formula & symmetry & theory & remark & result \\
\hline
C$_{10}$H$_{20}$N$_4$O$_4$S & P-1, no. 2 & r²SCAN+rVV10 & - & elastic constant (C24) 21.6 GPa; elastic constant (C25) -13.4 GPa; elastic constant (C26) -15.9 GPa; elastic constant (C34) 34.1 GPa; elastic constant (C35) -21.6 GPa; elastic constant (C36) -16.5 GPa \\
C$_{12}$H$_{19}$NO$_4$ & P2$_1$, no. 4 & r²SCAN+rVV10 & - & elastic constant (C11) 18.2 GPa; elastic constant (C12) 13.6 GPa; elastic constant (C13) 14.2 GPa; elastic constant (C22) 22.3 GPa; elastic constant (C23) 14.7 GPa; elastic constant (C33) 28.1 GPa \\
Ag$_3$FO & C2/m, no. 12 & DFT-r2SCAN & - & elastic constant (C44) 17.0 GPa; elastic constant (C55) 11.1 GPa; elastic constant (C66) 8.5 GPa; elastic constant (C15) -1.1 GPa; elastic constant (C25) 1.1 GPa; elastic constant (C35) 3.5 GPa \\
GaTa2V2Se8 & Imm2 & DFT-r2SCAN & - & elastic constant (C11) 125 GPa; elastic constant (C12) 26.5 GPa; elastic constant (C13) 40.3 GPa; elastic constant (C22) 103 GPa; elastic constant (C23) 40.1 GPa; elastic constant (C33) 101 GPa \\
Cu$_3$Mg$_2$Sc$_2$ & R-3m, no. 166 & DFT-r2SCAN & - & elastic constant (C11) 121 GPa; elastic constant (C12) 72.6 GPa; elastic constant (C13) 33.1 GPa; elastic constant (C33) 116 GPa; elastic constant (C44) 31.5 GPa; elastic constant (C14) 3.3 GPa \\
Cl$_7$FeSe & P1, no. 1 & r²SCAN+U+rVV10 & - & elastic constant (C44) 7.5 GPa; elastic constant (C55) 7.2 GPa; elastic constant (C66) 8.9 GPa; elastic constant (C14) 0.2 GPa; elastic constant (C15) -1.1 GPa; elastic constant (C16) 1.5 GPa \\
Au$_2$RbSe$_2$Tl & Amm2, no. 38 & r²SCAN+rVV10 & - & elastic constant (C44) 0.6 GPa; elastic constant (C55) 7.7 GPa; elastic constant (C66) 3.8 GPa \\
Ga$_3$Mn$_5$ & Cmmm, no. 65 & DFT-r2SCAN & - & elastic constant (C44) 76.6 GPa; elastic constant (C55) 88.4 GPa; elastic constant (C66) 82.7 GPa \\
LaSr$_2$Zn$_9$ & R-3m, no. 166 & DFT-r2SCAN & - & elastic constant (C11) 79.5 GPa; elastic constant (C12) 48.6 GPa; elastic constant (C13) 40.9 GPa; elastic constant (C33) 94.2 GPa; elastic constant (C44) 29.1 GPa; elastic constant (C14) -3.9 GPa \\
Al$_2$Ba$_2$Si$_3$ & C2/m, no. 12 & DFT-r2SCAN & - & elastic constant (C11) 102 GPa; elastic constant (C12) 19.3 GPa; elastic constant (C13) 24.9 GPa; elastic constant (C22) 83.6 GPa; elastic constant (C23) 34.9 GPa; elastic constant (C33) 84.1 GPa \\
CoF$_4$Tl$_2$ & C2/m, no. 12 & r²SCAN+U & elastically unstable & elastic constant (C11) 81.4 GPa; elastic constant (C12) 37.9 GPa; elastic constant (C13) 28.5 GPa; elastic constant (C22) 82.7 GPa; elastic constant (C23) 28.6 GPa; elastic constant (C33) 57.2 GPa \\
C$_9$H$_{14}$O$_3$ & P-1, no. 2 & r²SCAN+rVV10 & - & elastic constant (C24) 1.1 GPa; elastic constant (C25) -1.0 GPa; elastic constant (C26) -1.5 GPa; elastic constant (C34) 2.7 GPa; elastic constant (C35) -0.3 GPa; elastic constant (C36) -1.8 GPa \\
Ca$_5$Ga$_2$Sn & I4/mcm, no. 140 & DFT-r2SCAN & - & elastic constant (C11) 56.9 GPa; elastic constant (C12) 21.2 GPa; elastic constant (C13) 26.0 GPa; elastic constant (C33) 43.6 GPa; elastic constant (C44) 26.0 GPa; elastic constant (C66) 34.5 GPa \\